First-principles data

| Formula | Space group | Functional | Result |
|---|---|---|---|
| Sr2PdSe3 | #71 | PBEsol | lowest ω_opt(Γ) (< 0 if imaginary) -64.63 cm^-1 |
| BAlP2 | P-4m2 | PBEsol | lowest ω_opt(Γ) (< 0 if imaginary) 177.2 cm^-1; κl,avg (300 K) 88.56 W m-1 K-1; lattice contribution to the thermal conductivity normal to the c axis at room temperature 95.63 W m-1 K-1; lattice contribution to the c-axis thermal conductivity at room temperature 74.42 W m-1 K-1; isotropic average of the lattice thermal conductivity tensor at room temperature in the absence of isotopic disorder 89.81 W m-1 K-1 |